Within r²SCAN+U, AgCuF3 (C2/m) is found to have a dNN(Cu–F) of 1.88 Å and a dNN(Ag–F) of 2.39 Å.